formula & space group & experiment & method & distance to the convex hull [meV atom⁻¹] & atomization energy per atom [eV/atom] & volumetric mass density [g/cm^3] & formation energy E_f calculated with spin–orbit coupling (SOC) [eV/atom] \\
\hline
orthorhombic CsGdHgSe3 & Cmcm & density 6.405 g/cm³ (orthorhombic, 153 K, calculated from X-ray cell) & r²SCAN+rVV10 & 0.0 & 3.77 & 6.45 & -1.458 \\